Computed values

MgNaCl3 (space group No. 148); DFT-r2SCAN; bulk modulus 32 GPa
AlZr2Ag (space group No. 123); DFT-r2SCAN; density of electronic states g(E) within roughly 0.2 eV on either side of the Fermi level 0.802 states/eV per atom; Fermi velocity averaged over the Fermi surface 3.622 10⁵ m/s; G_Hill 44.39 GPa; VRH Young's modulus 117.3 GPa; C11 136.6 GPa; C12 93.51 GPa
YbNaFr2At6 (space group No. 225); r2SCAN+rVV10; avg. Bader vol. (Fr) 49.5 Å3; avg. Bader vol. (Na) 9.5 Å3; avg. Bader vol. (Yb) 16.7 Å3; avg. Bader vol. (At) 58.8 Å3
Ag2SnGeS4 (space group Pmn21); DFT-r2SCAN (remark: without LO-TO splitting); maximum zone-center phonon frequency (no LO-TO splitting) 380 cm⁻¹
Fm-3m Al(111)/R-3c GaF3(10-14) Schottky contact, fit 2; r2SCAN+rVV10 with HSE06 band edges (remark: this method failed a lab check: a barrier's change between two metals on one substrate); electron injection barrier 1.84 eV; hole injection barrier 5.92 eV
Bi2LiNa3O6 (space group No. 12); DFT-HSE06; calculated bandgap 0.9 eV
Mo2Gd2O7 (space group No. 227), u: 3.8, j: 0.2, double counting: following, bands: r2scan, kelvin: 600; r2SCAN+DMFT at 600 K with U = 3.8 eV and J = 0.2 eV; spectral weight on magnetic ions normalised to the total at the poorer edge of the DMFT energy gap, assigned 0 if there is no gap or a broad band sets it 0.00 %
PdSi3P2 (space group No. 1); HSE06 + spin-orbit coupling; σ/τ at zero doping and T = 300 K 0.0017 ×10¹⁸ per Ω m s; σ/τ at zero doping and T = 600 K 0.17 ×10¹⁸ per Ω m s; σ/τ at zero doping and T = 900 K 1.0 ×10¹⁸ per Ω m s
La2RhAgAu (space group P21/m); DFT-r2SCAN; Im ε_inter at ħω = 3 eV 13; Im ε_inter at ħω = 5 eV 6.8
Ru2CaAs2 (space group No. 139), hole carriers; HSE06 + spin-orbit coupling; 600 K Seebeck coefficient when doped to 1e+18 carriers per cubic centimeter -2 uV/K; 600 K Seebeck coefficient when doped to 1e+19 carriers per cubic centimeter -2 uV/K; 600 K Seebeck coefficient when doped to 1e+20 carriers per cubic centimeter -2 uV/K; 600 K Seebeck coefficient when doped to 1e+21 carriers per cubic centimeter -2 uV/K
Al5S8(001) (space group No. 216), 14.7 Å slab; DFT-r2SCAN; vacuum work function 6.2 eV
Co2UP2 (space group No. 129); DFT-r2SCAN; net magnetization 0.0 μB per atom
Ba2SiGeO6 (space group No. 4); rigid-ion Morse (force field); lowest zone-centre optic mode frequency (negative when imaginary) 21.93 cm⁻¹
Cu2SiS2Te (space group No. 44), external pressure of 16 GPa; DFT-r2SCAN (remark: without LO-TO splitting); maximum zone-center phonon frequency (no LO-TO splitting) 610 cm⁻¹
lithium hexafluorobismuthate(10-14) (space group No. 148), terminated by a half-occupied layer of F over a half-occupied layer of F and LiBiF2, from the bulk band edges; DFT-HSE06; surface ionization potential 12.3 eV
IrGaS3 (space group No. 11); r2SCAN+rVV10; volume per atom 20 Å^3/atom